| Formula | Space group | Case | Method | Remark | Result |
|---|---|---|---|---|---|
| barium strontium nickel oxide (Ba2SrNi3O9) | R-3c | (01-12)-oriented surface, spin-unpolarized | r²SCAN+U+rVV10 | - | surface ionization energy 4.4 eV |
| yttrium scandium nitride (Y2ScN2) | Cm | - | HSE | - | calculated band gap 0.0 eV |
| amorphous Sb35Ge7Te58 | - | - | r²SCAN+rVV10 | a learned potential made the glass; this method failed its lab check; its conductivities tend to be low | AF thermal conductivity at 100 K 0.148 W m-1 K-1; AF thermal conductivity at 150 K 0.155 W m-1 K-1; AF thermal conductivity at 200 K 0.157 W m-1 K-1; AF thermal conductivity at 250 K 0.158 W m-1 K-1; AF thermal conductivity at 400 K 0.160 W m-1 K-1; AF thermal conductivity at 500 K 0.160 W m-1 K-1 |
| intermetallic CaSn4 | I4/mmm | - | GGA-PBEsol | without LO-TO splitting | highest Γ-point phonon frequency 132 1/cm |
| Cl4 Cs2 I2 Re1 | I4/mmm | - | r²SCAN+rVV10 | - | me* 7.00 m₀ |
| L12 Zr3Al | - | - | HSE06+D3 | - | net magnetic moment μ 0.0 μB/atom |
| Al5Sb3As2 | Cm | - | SevenNet-0 (machine-learned potential) | - | lowest zone-center optical phonon frequency (negative if imaginary) 63.18 1/cm |
| scheelite LuVO4 | - | - | derived from a search for surface states (r²SCAN) | - | surface-to-bulk band gap ratio (semilocal DFT) 100 % |
| sodium silver neptunium oxide (Na2AgNpO6) | C2/m | - | r²SCAN | - | conduction-band effective mass along b 0.94 m₀; electron effective mass along c 1.1 m₀; effective electron mass along a* 28 m₀ |
| MnIn2AlS6 | C2/c | - | r²SCAN | - | average volume of manganese atoms by Bader partitioning 10.6 Å^3; average volume of indium atoms by Bader partitioning 18.4 Å^3; average volume of aluminum atoms by Bader partitioning 4.7 Å^3; average volume of sulfur atoms by Bader partitioning 26.7 Å^3 |
| magnesium palladium silicide (Mg2Pd3Si2) | R3m | - | r²SCAN | - | nearest-neighbour Pd–Si distance 2.51 Å; nearest-neighbour Mg–Pd distance 2.53 Å |
| ordered In0.25Al0.75S | P63mc | - | HSE06+D3(BJ) | - | calculated band gap 1.9 eV |
| intermetallic HfCoIr | Imma | - | r²SCAN | - | density of states at the Fermi level 0.47 per eV per atom |
| largely disordered Zr3Ni on top of a-HfO2 | - | - | r²SCAN with HSE06 band edges | a learned potential made the glass; doubtful | p-SBH 4.401 eV |
| Cd16 Hg1 Mg7 O32 Zn8(010) | C2/m | - | r²SCAN | - | specific surface energy 1.1 J m-2 |
| As2 Se3 | P-3m1 | CB electrons | HSE06+SOC | - | Seebeck coefficient at 300 K and a carrier concentration of 1e+18 cm⁻³ -340 μV/K; Seebeck coefficient at 300 K and a carrier concentration of 1e+19 cm⁻³ -190 μV/K; Seebeck coefficient at 300 K and a carrier concentration of 1e+20 cm⁻³ -92 μV/K; Seebeck coefficient at 300 K and a carrier concentration of 1e+21 cm⁻³ -45 μV/K |
| Tl2HgPuSe4 | P2/m | - | r²SCAN+rVV10 | - | electron DOS effective mass 13 m₀; effective density of states for electrons at T = 300 K 1.1e+21 cm⁻³; CB1–CB2 separation within the CBM spin channel 0.00 eV; valence-band hole effective mass 0.54 m₀; mh* (DOS) 1.4 m₀; effective density of states in the valence band at 300 K 4.1e+19 cm⁻³ |
| ordered Ba0.625Sr0.375 | Cmmm | - | r²SCAN | - | energy above the convex hull 0.0 meV per atom; cohesive energy 1.97 eV atom⁻¹; density ρ 3.11 g cm⁻³ |
| orthorhombic PbZrO3 | - | - | r²SCAN | - | me* 0.38 m₀ |
| orthorhombic LaScO3 | Pnma | N on the O site (N_O), on the 8d position, fractional coordinates 0.2, 0.55, 0.7 | r²SCAN with HSE06 band edges | - | unpaired-spin count for q = +3 0.00; unpaired-spin count for q = +2 1; unpaired-spin count for q = +1 0.00; unpaired-spin count for q = 0 1; unpaired-spin count for q = -1 0.00 |
| Cu(111) on a ZnF2(110) substrate | - | - | r²SCAN+rVV10 | this method failed a lab check: a work of adhesion's change between two substrates | work of separation (WoS) 0.70 J m-2; work of adhesion Wad (at most 2γ_metal) 0.70 J m-2; Young's contact angle 128 ° |
| SnSi | P21 | - | optB88-vdW | - | volume 25 Å3/atom |
| Ca2 Ge1 O4(100) | Pnma | outermost layer Ca, subsurface 2 O | r²SCAN | - | occupied surface-state energy relative to the VBM 0.14 eV; unoccupied surface-state depth (Ec − Ess) 0.36 eV; scalar surface stress ½ Tr f (positive if tensile) -1.0 N/m |
| ordered LiVSe1.5S0.5 | P3m1 | - | r²SCAN | - | sulfur electric field gradient (Vzz) -2.89 ×10²¹ V/m²; EFG asymmetry (S) 0.30; magnitude of the S quadrupole coupling constant 4.86 MHz; highest ν_NQR(S) 2.46 MHz |